Calculated properties

| Formula | Space group | Method | Result |
|---|---|---|---|
| monoclinic AgCuAs2O6 | C2/c | DFT (r2SCAN) | density of states effective mass for electrons 0.78 m_0; effective density of states at the conduction band edge at 300 K 1.7e+19 cm⁻³; energy offset of the second conduction band from the first 1.62 eV; hole effective mass 11 m_0; hole DOS effective mass 19 m_0; effective DOS N_v (T = 300 K) 2.1e+21 cm⁻³ |
| LiPaSb2S6 | R3 | r2SCAN+rVV10 | density of states effective mass for electrons 22 m_0; effective density of states at the conduction band edge at 300 K 2.6e+21 cm⁻³; energy offset of the second conduction band from the first 0.00 eV; hole effective mass 1.6 m_0; hole DOS effective mass 1.6 m_0; effective DOS N_v (T = 300 K) 4.9e+19 cm⁻³ |
| orthorhombic KRhNpS3 | Cmcm | DFT (r2SCAN) | density of states effective mass for electrons 3.2 m_0; effective density of states at the conduction band edge at 300 K 1.4e+20 cm⁻³; energy of the next same-spin conduction band above the lowest conduction band 0.01 eV; hole effective mass 3.5 m_0; hole DOS effective mass 9.2 m_0; effective DOS N_v (T = 300 K) 7e+20 cm⁻³ |
| monoclinic ordered AlTeI0.5Br0.5 | Cm | r2SCAN+rVV10 | density of states effective mass for electrons 1.0 m_0; effective density of states at the conduction band edge at 300 K 2.7e+19 cm⁻³; energy offset of the second conduction band from the first 1.24 eV; hole effective mass 0.95 m_0; hole DOS effective mass 1.4 m_0; effective DOS N_v (T = 300 K) 4.3e+19 cm⁻³ |